First-principles data

| formula | symmetry | system | theory | remark | result |
|---|---|---|---|---|---|
| cubic TaRhSn intermetallic | #216 | holes | HSE06 with spin–orbit coupling | - | 600 K Seebeck coefficient when doped to 1e+18 carriers per cubic centimeter 762 uV/K; 600 K Seebeck coefficient when doped to 1e+19 carriers per cubic centimeter 565 uV/K; 600 K Seebeck coefficient when doped to 1e+20 carriers per cubic centimeter 374 uV/K; 600 K Seebeck coefficient when doped to 1e+21 carriers per cubic centimeter 211 uV/K |
| BaCaMgSb2 | Cmc21 | holes | HSE06 with spin–orbit coupling | - | 600 K Seebeck coefficient when doped to 1e+18 carriers per cubic centimeter 449 uV/K; 600 K Seebeck coefficient when doped to 1e+19 carriers per cubic centimeter 260 uV/K; 600 K Seebeck coefficient when doped to 1e+20 carriers per cubic centimeter 109 uV/K |
| shannonite (CO4Pb2) | - | electrons | HSE06 with spin–orbit coupling | - | 600 K Seebeck coefficient when doped to 1e+18 carriers per cubic centimeter -694 uV/K; 600 K Seebeck coefficient when doped to 1e+19 carriers per cubic centimeter -496 uV/K; 600 K Seebeck coefficient when doped to 1e+20 carriers per cubic centimeter -301 uV/K; 600 K Seebeck coefficient when doped to 1e+21 carriers per cubic centimeter -122 uV/K |
| Sr2La2O5 | Cmce | electrons | HSE06 with spin–orbit coupling | - | 600 K Seebeck coefficient when doped to 1e+18 carriers per cubic centimeter -626 uV/K; 600 K Seebeck coefficient when doped to 1e+19 carriers per cubic centimeter -429 uV/K; 600 K Seebeck coefficient when doped to 1e+20 carriers per cubic centimeter -235 uV/K; 600 K Seebeck coefficient when doped to 1e+21 carriers per cubic centimeter -72 uV/K |
| orthorhombic BaGa2O3S | #44 | electrons | HSE06 with spin–orbit coupling | - | 600 K Seebeck coefficient when doped to 1e+18 carriers per cubic centimeter -450 uV/K; 600 K Seebeck coefficient when doped to 1e+19 carriers per cubic centimeter -256 uV/K; 600 K Seebeck coefficient when doped to 1e+20 carriers per cubic centimeter -96 uV/K |
| tetragonal Cs3F7Si | #127 | holes | HSE06 with spin–orbit coupling | - | 600 K Seebeck coefficient when doped to 1e+18 carriers per cubic centimeter 832 uV/K; 600 K Seebeck coefficient when doped to 1e+19 carriers per cubic centimeter 634 uV/K; 600 K Seebeck coefficient when doped to 1e+20 carriers per cubic centimeter 435 uV/K; 600 K Seebeck coefficient when doped to 1e+21 carriers per cubic centimeter 234 uV/K |
| rhombohedral B6In4O15 | #146 | electrons | HSE06 with spin–orbit coupling | - | 600 K Seebeck coefficient when doped to 1e+18 carriers per cubic centimeter -506 uV/K; 600 K Seebeck coefficient when doped to 1e+19 carriers per cubic centimeter -310 uV/K; 600 K Seebeck coefficient when doped to 1e+20 carriers per cubic centimeter -133 uV/K |
| rhombohedral silver bismuth sulfide AgBiS2 | #166 | holes | HSE06 with spin–orbit coupling | - | 600 K Seebeck coefficient when doped to 1e+18 carriers per cubic centimeter 658 uV/K; 600 K Seebeck coefficient when doped to 1e+19 carriers per cubic centimeter 484 uV/K; 600 K Seebeck coefficient when doped to 1e+20 carriers per cubic centimeter 292 uV/K; 600 K Seebeck coefficient when doped to 1e+21 carriers per cubic centimeter 125 uV/K |
| RhSnTe | P21/c | holes | r²SCAN with spin–orbit coupling | The undoped crystal's own electrons and holes change the coefficient by 10 μV/K or more up to 10¹⁸ per cm³ at 300 K, up to 10¹⁹ at 600 K and up to 10²⁰ at 900 K, and the second set's often at heavier doping and lower temperature too. Those values hang on the gap, and on giving electrons and holes the same relaxation time. r2SCAN usually makes a gap too narrow. HSE06 gives these bands a gap of 0.49 eV | 600 K Seebeck coefficient when doped to 1e+18 carriers per cubic centimeter 74 uV/K; 600 K Seebeck coefficient when doped to 1e+19 carriers per cubic centimeter 275 uV/K; 600 K Seebeck coefficient when doped to 1e+20 carriers per cubic centimeter 218 uV/K; 600 K Seebeck coefficient when doped to 1e+21 carriers per cubic centimeter 92 uV/K |
| orthorhombic F3Sm | - | holes | r²SCAN with spin–orbit coupling | The holes are so heavy that they may hop rather than move in bands, which the calculation assumes | 600 K Seebeck coefficient when doped to 1e+18 carriers per cubic centimeter 896 uV/K; 600 K Seebeck coefficient when doped to 1e+19 carriers per cubic centimeter 698 uV/K; 600 K Seebeck coefficient when doped to 1e+20 carriers per cubic centimeter 499 uV/K; 600 K Seebeck coefficient when doped to 1e+21 carriers per cubic centimeter 301 uV/K |
| orthorhombic Ag5F2O4P | #38 | electrons | r²SCAN with spin–orbit coupling | The undoped crystal's own electrons and holes change the coefficient by 10 μV/K or more up to 10¹⁹ per cm³ at 600 K and up to 10¹⁹ at 900 K, and the second set's often at heavier doping and lower temperature too. Those values hang on the gap, and on giving electrons and holes the same relaxation time. r2SCAN usually makes a gap too narrow. HSE06 gives these bands a gap of 1.47 eV | 600 K Seebeck coefficient when doped to 1e+18 carriers per cubic centimeter -206 uV/K; 600 K Seebeck coefficient when doped to 1e+19 carriers per cubic centimeter -258 uV/K; 600 K Seebeck coefficient when doped to 1e+20 carriers per cubic centimeter -118 uV/K |
| orthorhombic thallium beryllium fluoride Tl2BeF4 | #62 | electrons | HSE06 with spin–orbit coupling | - | 600 K Seebeck coefficient when doped to 1e+18 carriers per cubic centimeter -629 uV/K; 600 K Seebeck coefficient when doped to 1e+19 carriers per cubic centimeter -432 uV/K; 600 K Seebeck coefficient when doped to 1e+20 carriers per cubic centimeter -243 uV/K; 600 K Seebeck coefficient when doped to 1e+21 carriers per cubic centimeter -97 uV/K |
| InOCl | Pmmn | holes | r²SCAN with spin–orbit coupling | - | 600 K Seebeck coefficient when doped to 1e+18 carriers per cubic centimeter 795 uV/K; 600 K Seebeck coefficient when doped to 1e+19 carriers per cubic centimeter 597 uV/K; 600 K Seebeck coefficient when doped to 1e+20 carriers per cubic centimeter 398 uV/K; 600 K Seebeck coefficient when doped to 1e+21 carriers per cubic centimeter 201 uV/K |
| ZnSnAsP | R3m | electrons | r²SCAN with spin–orbit coupling | The undoped crystal's own electrons and holes change the coefficient by 10 μV/K or more up to 10¹⁸ per cm³ at 600 K and up to 10¹⁹ at 900 K, and the second set's often at heavier doping and lower temperature too. Those values hang on the gap, and on giving electrons and holes the same relaxation time. r2SCAN usually makes a gap too narrow. HSE06 gives these bands a gap of 0.57 eV | 600 K Seebeck coefficient when doped to 1e+18 carriers per cubic centimeter -215 uV/K; 600 K Seebeck coefficient when doped to 1e+19 carriers per cubic centimeter -222 uV/K; 600 K Seebeck coefficient when doped to 1e+20 carriers per cubic centimeter -141 uV/K |
| orthorhombic AgPS | #62 | electrons | r²SCAN with spin–orbit coupling | The undoped crystal's own electrons and holes change the coefficient by 10 μV/K or more up to 10¹⁹ per cm³ at 600 K and up to 10²⁰ at 900 K, and the second set's often at heavier doping and lower temperature too. Those values hang on the gap, and on giving electrons and holes the same relaxation time. r2SCAN usually makes a gap too narrow. HSE06 gives these bands a gap of 0.89 eV | 600 K Seebeck coefficient when doped to 1e+18 carriers per cubic centimeter -145 uV/K; 600 K Seebeck coefficient when doped to 1e+19 carriers per cubic centimeter -389 uV/K; 600 K Seebeck coefficient when doped to 1e+20 carriers per cubic centimeter -261 uV/K; 600 K Seebeck coefficient when doped to 1e+21 carriers per cubic centimeter -73 uV/K |
| rhombohedral Bi6O8S | #148 | electrons | HSE06 with spin–orbit coupling | - | 600 K Seebeck coefficient when doped to 1e+18 carriers per cubic centimeter -602 uV/K; 600 K Seebeck coefficient when doped to 1e+19 carriers per cubic centimeter -405 uV/K; 600 K Seebeck coefficient when doped to 1e+20 carriers per cubic centimeter -214 uV/K; 600 K Seebeck coefficient when doped to 1e+21 carriers per cubic centimeter -62 uV/K |
| orthorhombic AsSeY | #62 | holes | r²SCAN with spin–orbit coupling | The undoped crystal's own electrons and holes change the coefficient by 10 μV/K or more up to 10¹⁹ per cm³ at 300 K, up to 10²⁰ at 600 K and up to 10²⁰ at 900 K, and the second set's often at heavier doping and lower temperature too. Those values, of which some even have their sign reversed, hang on the gap, and on giving electrons and holes the same relaxation time. r2SCAN usually makes a gap too narrow | 600 K Seebeck coefficient when doped to 1e+18 carriers per cubic centimeter -91 uV/K; 600 K Seebeck coefficient when doped to 1e+19 carriers per cubic centimeter -30 uV/K; 600 K Seebeck coefficient when doped to 1e+20 carriers per cubic centimeter 104 uV/K; 600 K Seebeck coefficient when doped to 1e+21 carriers per cubic centimeter 80 uV/K |
| monoclinic lithium tin selenide Li2SnSe3 | #9 | holes | r²SCAN with spin–orbit coupling | - | 600 K Seebeck coefficient when doped to 1e+18 carriers per cubic centimeter 623 uV/K; 600 K Seebeck coefficient when doped to 1e+19 carriers per cubic centimeter 426 uV/K; 600 K Seebeck coefficient when doped to 1e+20 carriers per cubic centimeter 238 uV/K; 600 K Seebeck coefficient when doped to 1e+21 carriers per cubic centimeter 95 uV/K |
| orthorhombic S2Sb2Se | #62 | electrons | HSE06 with spin–orbit coupling | - | 600 K Seebeck coefficient when doped to 1e+18 carriers per cubic centimeter -636 uV/K; 600 K Seebeck coefficient when doped to 1e+19 carriers per cubic centimeter -442 uV/K; 600 K Seebeck coefficient when doped to 1e+20 carriers per cubic centimeter -256 uV/K; 600 K Seebeck coefficient when doped to 1e+21 carriers per cubic centimeter -75 uV/K |
| tetragonal MoO8SiY2 | #82 | electrons | r²SCAN with spin–orbit coupling | - | 600 K Seebeck coefficient when doped to 1e+18 carriers per cubic centimeter -749 uV/K; 600 K Seebeck coefficient when doped to 1e+19 carriers per cubic centimeter -551 uV/K; 600 K Seebeck coefficient when doped to 1e+20 carriers per cubic centimeter -352 uV/K; 600 K Seebeck coefficient when doped to 1e+21 carriers per cubic centimeter -157 uV/K |
| cubic hafnium sulfide HfS2 | #227 | holes | HSE06 with spin–orbit coupling | - | 600 K Seebeck coefficient when doped to 1e+18 carriers per cubic centimeter 641 uV/K; 600 K Seebeck coefficient when doped to 1e+19 carriers per cubic centimeter 444 uV/K; 600 K Seebeck coefficient when doped to 1e+20 carriers per cubic centimeter 254 uV/K; 600 K Seebeck coefficient when doped to 1e+21 carriers per cubic centimeter 112 uV/K |
| orthorhombic B3CsO5 | #19 | holes | HSE06 with spin–orbit coupling | The holes are so heavy that they may hop rather than move in bands, which the calculation assumes | 600 K Seebeck coefficient when doped to 1e+18 carriers per cubic centimeter 819 uV/K; 600 K Seebeck coefficient when doped to 1e+19 carriers per cubic centimeter 621 uV/K; 600 K Seebeck coefficient when doped to 1e+20 carriers per cubic centimeter 423 uV/K; 600 K Seebeck coefficient when doped to 1e+21 carriers per cubic centimeter 225 uV/K |
| tetragonal BeCu2Se4Si | #121 | electrons | r²SCAN with spin–orbit coupling | The undoped crystal's own electrons and holes change the coefficient by 10 μV/K or more up to 10¹⁸ per cm³ at 900 K, and the second set's often at heavier doping and lower temperature too. Those values hang on the gap, and on giving electrons and holes the same relaxation time. r2SCAN usually makes a gap too narrow. HSE06 gives these bands a gap of 1.63 eV | 600 K Seebeck coefficient when doped to 1e+18 carriers per cubic centimeter -550 uV/K; 600 K Seebeck coefficient when doped to 1e+19 carriers per cubic centimeter -354 uV/K; 600 K Seebeck coefficient when doped to 1e+20 carriers per cubic centimeter -174 uV/K; 600 K Seebeck coefficient when doped to 1e+21 carriers per cubic centimeter -79 uV/K |
| orthorhombic Ba3GeO4 | #31 | electrons | HSE06 with spin–orbit coupling | - | 600 K Seebeck coefficient when doped to 1e+18 carriers per cubic centimeter -705 uV/K; 600 K Seebeck coefficient when doped to 1e+19 carriers per cubic centimeter -507 uV/K; 600 K Seebeck coefficient when doped to 1e+20 carriers per cubic centimeter -313 uV/K; 600 K Seebeck coefficient when doped to 1e+21 carriers per cubic centimeter -144 uV/K |